DFT results

Y₃La₅Se₈ (space group R-3m, No. 166) | HSE06 | theoretical VBM–CBM gap 0.0 eV
Ru₂Mn₂ScLuSi₂Ge₂ (space group C222, No. 21), (1,1) superlattice | MACE-MPA-0 (machine-learned potential) | E_f -0.6 eV atom⁻¹
HfS₃ (hafnium trisulphide) (space group Cmcm, No. 63), hole carriers | r2SCAN+SOC (remark: The undoped crystal's own electrons and holes change the coefficient by 10 μV/K or more up to 10¹⁸ per cm³ at 900 K, and the second set's often at heavier doping and lower temperature too. Those values hang on the gap, and on giving electrons and holes the same relaxation time. r2SCAN usually makes a gap too narrow. HSE06 gives these bands a gap of 1.79 eV) | thermoelectric power (TEP) at 300 K with doping of 1e+18 per cubic centimetre 526 μV K⁻¹ | thermoelectric power (TEP) at 300 K with doping of 1e+19 per cubic centimetre 330 μV K⁻¹ | thermoelectric power (TEP) at 300 K with doping of 1e+20 per cubic centimetre 159 μV K⁻¹ | thermoelectric power (TEP) at 300 K with doping of 1e+21 per cubic centimetre 79 μV K⁻¹
U₄LuO₄S₅ (space group I4/mmm, No. 139) | r²SCAN | ε2 at 0.5 eV excluding the intraband (Drude) term 4.9 | ε2 at 0.75 eV excluding the intraband (Drude) term 5.4 | ε2 at 1 eV excluding the intraband (Drude) term 3.4 | ε2 at 1.25 eV excluding the intraband (Drude) term 2.4 | ε2 at 1.5 eV excluding the intraband (Drude) term 2.1 | ε2 at 2 eV excluding the intraband (Drude) term 0.73
SnPdNi (space group P2₁/m, No. 11) | r²SCAN | reflectivity at 450 nm 49 % | reflectivity at 550 nm 57 % | reflectivity at 633 nm 61 % | reflectivity at 650 nm 62 %
SnSe₂ (stannic selenide) (space group Pa-3, No. 205) | r2SCAN+rVV10 | ρ 5.279 g cm⁻³ | average nearest-neighbor distance 2.590 Å | lattice parameter along the a axis 7.035 Å | minimum distance from Sn to any other atom 2.991 Å; vs experiment: SnSe2 (trigonal, P-3m1): density = 6.01 g/cm³
SrCa2Te3 (space group P-3m1) | r2SCAN+rVV10 | E_hull 6 meV atom⁻¹ | cohesive energy (E_coh) 4.27 eV atom⁻¹ | ρ 4.53 g cm⁻³ | formation enthalpy with spin-orbit coupling -1.949 eV atom⁻¹
Te₃As₄ (space group R-3m, No. 166), +3% [0001] uniaxial strain, lateral dimensions fixed | r2SCAN+D3(BJ) | strain energy per atom 2.294 meV atom⁻¹ | σ_uniaxial (tensile > 0) 0.929 GPa